Computed values

KNaAs2H4 (C2/c, No. 15) was studied in r2SCAN+rVV10, where its net magnetic moment per formula unit equals 0.00 μB.
Within r2SCAN, the erbium thallium boride Er3TlB (Pm-3m, No. 221) (remark: 4f moments left out) is found to have a net magnetic moment per formula unit of 0.00 μB.
rhombohedral CrCl3 was studied in r2SCAN+U+rVV10, where its net magnetic moment per formula unit equals 3.0 μB.
Within HSE06, rhombohedral Ba2BiSbO6 is found to have a net magnetic moment per formula unit of 0.00 μB.
Within r2SCAN, the praseodymium nickel antimonide PrNi2Sb2 (P4/nmm, No. 129) (remark: 4f moments left out) is found to have a net magnetic moment per formula unit of 0.00 μB.
Within r2SCAN, the bismuth tin oxide Bi3SnO7 (C222_1, No. 20) is found to have a net magnetic moment per formula unit of 0.00 μB.
Within r2SCAN, intermetallic Zr2Co3RhIn2 (Pn-3m, No. 224) is found to have a net magnetic moment per formula unit of 0.00 μB.
the calcium hafnium nitride CaHfN2 (Fd-3m, No. 227) was studied in r2SCAN, where its net magnetic moment per formula unit equals 0.00 μB.
KMnSO4 (Pnma, No. 62) was studied in r2SCAN, where its net magnetic moment per formula unit equals 0.00 μB.
the lithium indium sulfide LiInS2 (R-3m, No. 166) was studied in r2SCAN, where its net magnetic moment per formula unit equals 0.00 μB.
CsMn(CN)3 (Fm-3m, No. 225) was studied in r2SCAN, where its net magnetic moment per formula unit equals 1.00 μB.
Within r2SCAN+rVV10, VSnAs2 (C2/m) is found to have a net magnetic moment per formula unit of 0.00 μB.